crystal & space group & system & theory & result & measured \\
\hline
CsPaO$_{3}$ & #227 & - & PBEsol, harmonic & edge ratio ν$_{high}$/ν$_{low}$ of the lowest-frequency vibrational band gap calculated with PBEsol (1 if no gap opens) 1.09; PBEsol zero-point energy 44.8 meV per atom; harmonic lattice entropy at 298 K from PBEsol phonons 151.5 J/(mol K) & - \\
CdAs$_{2}$ (cadmium diarsenide) & #33 & - & PBEsol, harmonic & edge ratio ν$_{high}$/ν$_{low}$ of the lowest-frequency vibrational band gap calculated with PBEsol (1 if no gap opens) 1.07; PBEsol zero-point energy 27.2 meV per atom; harmonic lattice entropy at 298 K from PBEsol phonons 116.7 J/(mol K) & - \\
ThTc$_{2}$Si$_{2}$ & #139 & element: Tc & PBEsol, harmonic & edge ratio ν$_{high}$/ν$_{low}$ of the lowest-frequency vibrational band gap calculated with PBEsol (1 if no gap opens) 1.4; PBEsol zero-point energy 40.2 meV per atom; harmonic lattice entropy at 298 K from PBEsol phonons 153.0 J/(mol K); Tc-projected mean phonon frequency from PBEsol 172 1/cm; average force constant of the Tc atoms from DFT-PBEsol 216 N/m; Tc RMS thermal displacement per Cartesian direction at 0 K from PBEsol 0.0358 angstrom & - \\
LaRuSi3 & I4mm & - & PBEsol, harmonic & edge ratio ν$_{high}$/ν$_{low}$ of the lowest-frequency vibrational band gap calculated with PBEsol (1 if no gap opens) 1.24; PBEsol zero-point energy 41.3 meV per atom; harmonic lattice entropy at 298 K from PBEsol phonons 137.0 J/(mol K) & - \\
Ca$_{5}$Ga$_{3}$ & #140 & - & PBEsol, harmonic & edge ratio ν$_{high}$/ν$_{low}$ of the lowest-frequency vibrational band gap calculated with PBEsol (1 if no gap opens) 1.04; PBEsol zero-point energy 23.2 meV per atom; harmonic lattice entropy at 298 K from PBEsol phonons 319.2 J/(mol K) & - \\
3R-copper aluminum oxide (CuAlO2) & - & - & PBEsol, harmonic & edge ratio ν$_{high}$/ν$_{low}$ of the lowest-frequency vibrational band gap calculated with PBEsol (1 if no gap opens) 1; PBEsol zero-point energy 76.3 meV per atom; harmonic lattice entropy at 298 K from PBEsol phonons 66.4 J/(mol K); isochoric heat capacity at T = 298 K from harmonic lattice dynamics (DFT-PBEsol) 70.8 J/(mol K) & standard entropy = 67 J/(mol K) (298 K) \\
RbSbCl$_{6}$ (rubidium hexachloroantimonate(V)) & #148 & element: Rb & PBEsol, harmonic & edge ratio ν$_{high}$/ν$_{low}$ of the lowest-frequency vibrational band gap calculated with PBEsol (1 if no gap opens) 1.07; PBEsol zero-point energy 27.2 meV per atom; harmonic lattice entropy at 298 K from PBEsol phonons 340.8 J/(mol K); isochoric heat capacity at T = 298 K from harmonic lattice dynamics (DFT-PBEsol) 188.0 J/(mol K); Rb-projected mean phonon frequency from PBEsol 44 1/cm & - \\
PdAuAl$_{4}$ & #141 & - & PBEsol, harmonic & edge ratio ν$_{high}$/ν$_{low}$ of the lowest-frequency vibrational band gap calculated with PBEsol (1 if no gap opens) 1.28; PBEsol zero-point energy 37.9 meV per atom; harmonic lattice entropy at 298 K from PBEsol phonons 177.0 J/(mol K) & - \\
Li$_{3}$NiCoO$_{5}$ & #2 & element: Li & PBEsol, harmonic & edge ratio ν$_{high}$/ν$_{low}$ of the lowest-frequency vibrational band gap calculated with PBEsol (1 if no gap opens) 1; PBEsol zero-point energy 75.6 meV per atom; harmonic lattice entropy at 298 K from PBEsol phonons 137 J/(mol K); Li-projected mean phonon frequency from PBEsol 365 1/cm; average force constant of the Li atoms from DFT-PBEsol 57 N/m; Li RMS thermal displacement per Cartesian direction at 0 K from PBEsol 0.0845 angstrom & - \\
Ag$_{2}$CdSe$_{2}$ & #164 & - & PBEsol, harmonic & edge ratio ν$_{high}$/ν$_{low}$ of the lowest-frequency vibrational band gap calculated with PBEsol (1 if no gap opens) 1; PBEsol zero-point energy 17.3 meV per atom; harmonic lattice entropy at 298 K from PBEsol phonons 242.5 J/(mol K); isochoric heat capacity at T = 298 K from harmonic lattice dynamics (DFT-PBEsol) 122.5 J/(mol K) & - \\
RbOH·H$_{2}$O & #36 & - & PBEsol, harmonic & edge ratio ν$_{high}$/ν$_{low}$ of the lowest-frequency vibrational band gap calculated with PBEsol (1 if no gap opens) 1.33; PBEsol zero-point energy 169.6 meV per atom; harmonic lattice entropy at 298 K from PBEsol phonons 117.6 J/(mol K); isochoric heat capacity at T = 298 K from harmonic lattice dynamics (DFT-PBEsol) 80.4 J/(mol K) & - \\
CsTlI2 & P4/mmm & element: Tl & PBEsol, harmonic & edge ratio ν$_{high}$/ν$_{low}$ of the lowest-frequency vibrational band gap calculated with PBEsol (1 if no gap opens) 1; PBEsol zero-point energy 8.8 meV per atom; harmonic lattice entropy at 298 K from PBEsol phonons 257.2 J/(mol K); isochoric heat capacity at T = 298 K from harmonic lattice dynamics (DFT-PBEsol) 99.2 J/(mol K); Tl-projected mean phonon frequency from PBEsol 28 1/cm; Tl RMS thermal displacement per Cartesian direction at 298 K from PBEsol 0.286 angstrom & - \\
LiScHfO$_{4}$ & #119 & - & PBEsol, harmonic & edge ratio ν$_{high}$/ν$_{low}$ of the lowest-frequency vibrational band gap calculated with PBEsol (1 if no gap opens) 1; PBEsol zero-point energy 66.0 meV per atom; harmonic lattice entropy at 298 K from PBEsol phonons 129.5 J/(mol K); isochoric heat capacity at T = 298 K from harmonic lattice dynamics (DFT-PBEsol) 134.4 J/(mol K) & - \\
Na$_{2}$ThTeO$_{6}$ & #4 & element: Th & PBEsol, harmonic & edge ratio ν$_{high}$/ν$_{low}$ of the lowest-frequency vibrational band gap calculated with PBEsol (1 if no gap opens) 1.03; PBEsol zero-point energy 59.1 meV per atom; harmonic lattice entropy at 298 K from PBEsol phonons 224 J/(mol K); isochoric heat capacity at T = 298 K from harmonic lattice dynamics (DFT-PBEsol) 200 J/(mol K); Th-projected mean phonon frequency from PBEsol 120 1/cm; Th RMS thermal displacement per Cartesian direction at 298 K from PBEsol 0.073 angstrom & - \\
tetragonal Pd$_{2}$TbP$_{2}$ & I4/mmm, tetragonal & - & PBEsol, harmonic & edge ratio ν$_{high}$/ν$_{low}$ of the lowest-frequency vibrational band gap calculated with PBEsol (1 if no gap opens) 1.17; PBEsol zero-point energy 32.8 meV per atom; harmonic lattice entropy at 298 K from PBEsol phonons 174.0 J/(mol K) & - \\
Li4Ba3Cu2S6 & I4/mmm & element: Cu & PBEsol, harmonic & edge ratio ν$_{high}$/ν$_{low}$ of the lowest-frequency vibrational band gap calculated with PBEsol (1 if no gap opens) 1.03; PBEsol zero-point energy 39.2 meV per atom; harmonic lattice entropy at 298 K from PBEsol phonons 466 J/(mol K); isochoric heat capacity at T = 298 K from harmonic lattice dynamics (DFT-PBEsol) 336 J/(mol K); Cu-projected mean phonon frequency from PBEsol 102 1/cm; Cu RMS thermal displacement per Cartesian direction at 298 K from PBEsol 0.128 angstrom & - \\
TlSe-type thallium indium diselenide (TlInSe2) & - & element: Tl & PBEsol, harmonic & edge ratio ν$_{high}$/ν$_{low}$ of the lowest-frequency vibrational band gap calculated with PBEsol (1 if no gap opens) 1.22; PBEsol zero-point energy 18.6 meV per atom; harmonic lattice entropy at 298 K from PBEsol phonons 198.4 J/(mol K); Tl-projected mean phonon frequency from PBEsol 39 1/cm; average force constant of the Tl atoms from DFT-PBEsol 22 N/m & - \\
NaTlBa2Te4 & I-42m & - & PBEsol, harmonic & edge ratio ν$_{high}$/ν$_{low}$ of the lowest-frequency vibrational band gap calculated with PBEsol (1 if no gap opens) 1; PBEsol zero-point energy 15.7 meV per atom; harmonic lattice entropy at 298 K from PBEsol phonons 402.4 J/(mol K); isochoric heat capacity at T = 298 K from harmonic lattice dynamics (DFT-PBEsol) 196.0 J/(mol K) & - \\
YTh$_{3}$ & #166 & element: Y & PBEsol, harmonic & edge ratio ν$_{high}$/ν$_{low}$ of the lowest-frequency vibrational band gap calculated with PBEsol (1 if no gap opens) 1; PBEsol zero-point energy 15.4 meV per atom; harmonic lattice entropy at 298 K from PBEsol phonons 199.2 J/(mol K); isochoric heat capacity at T = 298 K from harmonic lattice dynamics (DFT-PBEsol) 98.4 J/(mol K); Y-projected mean phonon frequency from PBEsol 106 1/cm; Y RMS thermal displacement per Cartesian direction at 298 K from PBEsol 0.101 angstrom & - \\
Li$_{3}$ScSb$_{2}$ & #164 & element: Sb & PBEsol, harmonic & edge ratio ν$_{high}$/ν$_{low}$ of the lowest-frequency vibrational band gap calculated with PBEsol (1 if no gap opens) 1.11; PBEsol zero-point energy 41.0 meV per atom; harmonic lattice entropy at 298 K from PBEsol phonons 176.4 J/(mol K); Sb-projected mean phonon frequency from PBEsol 103 1/cm; average force constant of the Sb atoms from DFT-PBEsol 96 N/m; Sb RMS thermal displacement per Cartesian direction at 0 K from PBEsol 0.0395 angstrom & - \\
LiRh$_{4}$AlGe$_{2}$ & #166 & - & PBEsol, harmonic & edge ratio ν$_{high}$/ν$_{low}$ of the lowest-frequency vibrational band gap calculated with PBEsol (1 if no gap opens) 1.37; PBEsol zero-point energy 39.8 meV per atom; harmonic lattice entropy at 298 K from PBEsol phonons 227.2 J/(mol K) & - \\
CdB$_{2}$O$_{4}$ (cadmium metaborate) & #40 & - & PBEsol, harmonic & edge ratio ν$_{high}$/ν$_{low}$ of the lowest-frequency vibrational band gap calculated with PBEsol (1 if no gap opens) 1; PBEsol zero-point energy 105.3 meV per atom; harmonic lattice entropy at 298 K from PBEsol phonons 91.0 J/(mol K) & - \\
Zr$_{2}$N & #136 & - & PBEsol, harmonic & edge ratio ν$_{high}$/ν$_{low}$ of the lowest-frequency vibrational band gap calculated with PBEsol (1 if no gap opens) 1.58; PBEsol zero-point energy 53.3 meV per atom; harmonic lattice entropy at 298 K from PBEsol phonons 69.0 J/(mol K) & - \\
NaCl-type thorium monoselenide (ThSe) & - & at: X & PBEsol, harmonic & edge ratio ν$_{high}$/ν$_{low}$ of the lowest-frequency vibrational band gap calculated with PBEsol (1 if no gap opens) 1.93; PBEsol zero-point energy 24.6 meV per atom; harmonic lattice entropy at 298 K from PBEsol phonons 81.0 J/(mol K); lowest phonon frequency at the X point (PBEsol, negative values indicate imaginary frequencies) 27 1/cm & - \\